Compound	Space group	Case	Theory	Remark	Result	experimental value
amorphous Al35Y23B21Si21 oxide	-	-	r2SCAN with HSE06's shift	a learned potential made the glass	calculated Tauc bandgap Eg 6.416 eV; n (λ = 633 nm) 1.689	-
SrSiN2	P21/c	-	r2SCAN	-	Sr-projected mean phonon frequency 129 cm^-1; Si-projected mean phonon frequency 530 cm^-1; N-projected mean phonon frequency 554 cm^-1	-
Mg3HgSeTe3	P3m1	-	PET-MAD-S 1.6 (machine-learned potential)	without LO-TO splitting	top zone-centre optical mode 302 cm^-1	-
ordered Sr0.25Ca0.75O	Pm-3m	N at the O position, site 1b at 0.5 0.5 0.5	r2SCAN with HSE06 band edges	-	full width at half maximum of the emission band at 300 K for electron capture at charge 0 0.58 eV	-
Ta2Se	P4/nmm	-	r2SCAN+rVV10	-	enthalpy of formation -0.54 eV atom⁻¹	-
Bi2AuRb2Cs3	R-3m	-	r2SCAN shifted to the HSE06 gap with spin–orbit coupling	-	static index of refraction (electronic only) 2.80; optical permittivity ε_opt 7.84; 589 nm refractive index 3.41; Δn (long-wavelength limit) 0.569; Δn at 589 nm 0.999; E_onset (direct absorption, α = 1/μm) 1.26 eV	-
TaZrBa2O6	Fm-3m	(1 1 0) face, a half-occupied layer of O termination above Ba2ZrTaO2	r2SCAN	-	surface energy per unit area 1.45 J m⁻²	-
Ru2LaGeP	I4mm	-	r2SCAN	-	lanthanum electric field gradient (Vzz) -11.1 ×10²¹ V/m²; asymmetry parameter η of the La EFG tensor 0.00; magnitude of CQ(La) 55.4 MHz; max. NQR freq. (La) 11.9 MHz; ruthenium electric field gradient (Vzz) 2.55 ×10²¹ V/m²; asymmetry parameter η of the Ru EFG tensor 0.66	-
SnCdCu2Se2S2	C2	Cu vacancy	HSE06	-	trap level Et − Ev (0/−1) 0.04 eV; trap depth Ec − Et (0/−1) 0.81 eV	-
ordered RbCl0.25Br0.75	Pm-3m	-1.2% uniaxial strain along [110]	DD-RSH-CAM	-	calculated band gap 7.87 eV	-
C6H5BrN2O2	Pna21	-	r2SCAN+rVV10 shifted to the HSE06 gap	-	static index of refraction (electronic only) 1.96; optical permittivity ε_opt 3.84; 589 nm refractive index 2.13; Δn (long-wavelength limit) 0.528; Δn at 589 nm 0.711; Abbe number (νd) 4.7	-
Sn3Sc10Sb3	P-62m	-	r2SCAN	-	average net Bader charge per Sc atom 1.29 e; average net Bader charge per Sn atom -2.22 e; average net Bader charge per Sb atom -2.09 e	-
Sr0.6Y0.4O1.2/4H-SiC	-	-	r2SCAN with hybrid band edges	a learned potential made the glass; this method failed a lab check: barrier for electrons	electron tunneling barrier -0.343 eV	-
GaFe3Sb2	P6/mmm	-	PBEsol	-	net spin moment 0.00 μ_B/atom	-
Al12Mg16Ge	Cm	-	r2SCAN	-	enthalpy of formation -0.01 eV atom⁻¹	-
Y2CoIr2	Immm	-	r2SCAN	-	density of states at the Fermi level with spin-orbit coupling 0.64 per eV per atom; binding energy per atom relative to free atoms (SOC included) 5.78 eV atom⁻¹	-
Pu2PdRbS4	Cmcm	-	r2SCAN	-	average QTAIM atomic volume of Rb 25.9 Å^3; average QTAIM atomic volume of Pd 19.5 Å^3; average QTAIM atomic volume of Pu 20.3 Å^3; average QTAIM atomic volume of S 27.8 Å^3	-
BiSrBaSbO6	P-1	-	r2SCAN	-	calculated SOC-corrected minimum direct gap 2.58 eV	-
ZrCrO4	P2/c	-	r2SCAN+U	-	average net Bader charge per Cr atom 2.08 e; average net Bader charge per Zr atom 2.71 e; average net Bader charge per O atom -1.20 e	-
AlInO3	R-3	at 600 K	r2SCAN	-	frequency at which the normalised accumulated lattice thermal conductivity for 100 nm crystallites reaches 50% 95 cm^-1; frequency at which the normalised accumulated lattice thermal conductivity for 100 nm crystallites reaches 90% 361 cm^-1	-
SnPtTe	Pca21	Sb at the Te position, in the growth that favours it most	r2SCAN with HSE06 band edges	-	E_form at the VBM (q = 0) 0.58 eV; E_form at the VBM (q = -1) 0.58 eV	-
Pt2La2Sr	P4/mbm	-	r2SCAN	-	lightness (L*) 73; redness (a*) 5; CIELAB yellow-blue coordinate b* 8; chroma C* 9	-
Ga2Ca3N4	C2/c	Tb at the Ca position, site 4e at 0 0.1 0.25, in the growth that favours it most	r2SCAN with HSE06 band edges	-	E_form (EF at midgap) 0.83 eV	-
Sn2In3RuY3	P-62m	-	r2SCAN	-	density of states at the Fermi level 0.24 per eV per atom	-
Pd2HfAg	P4/mmm	-	r2SCAN	-	density of states within about 0.2 eV of the Fermi energy 0.301 states/eV per atom; mean Fermi velocity ⟨vF⟩ 7.044 10⁵ m/s; direction-averaged ωp 4.937 eV; in-plane Drude plasma frequency 5.142 eV; Drude plasma energy ħω_p along the c axis 4.498 eV; ρ0λ averaged over transport directions 14.59 10⁻¹⁶ Ω m²	-
Al5Pt4Rh	P4/m	neutral Al vacancy (14-fold site), 30-atom cell, from the pure elements	HSE06	doubtful: it includes the strain energy of another functional's geometry	formation enthalpy 1.98 eV	-
C2H5O3Re	P21/c	-	r2SCAN+rVV10 shifted to the HSE06 gap	-	refractive index at 589 nm in a direction 29° from the a axis 1.83; RI at 589 nm (along b) 1.90; 589 nm refractive index for polarization 46° off the c-axis 1.93	-
AcSCl	F-43m	-1% biaxial strain in the (111) plane	PET-OMat-S (machine-learned potential)	-	lowest Γ-point phonon frequency excluding acoustic modes (imaginary reported as negative) 142.6 cm^-1	-
CsCl-type BeCo	-	-	r2SCAN with spin–orbit coupling	-	orbital moment of Co for a-axis magnetisation 0.038 μB	-
dugganite-type V2Zn3Pb3TeO14	-	-	r2SCAN	-	E_above_hull 0.0 meV atom⁻¹; energy of cohesion 4.62 eV atom⁻¹; density 6.30 g cm⁻³; SOC-corrected formation energy -1.785 eV atom⁻¹	density = 6.343 g/cm³ (trigonal, X-ray density, X-ray diffraction)
Rh3Pt12Co	P4/mmm	-	PBEsol	-	volume 14.5 Å3/atom	-
ZnAg6Mg5	Immm	-	r2SCAN	metallic, and in good metals electrons carry most of the heat	bulk/shear modulus ratio 2.35; longitudinal speed of sound 4.21 km/s; transverse sound velocity 2.19 km/s; average speed of sound 2.45 km/s; θD 281 K; amorphous limit of the lattice thermal conductivity 0.71 W/(m·K)	-